DFT results

compound	symmetry	functional	calculated band gap [eV]
Zn₈SeS₇	#31	DFT-HSE06	2.88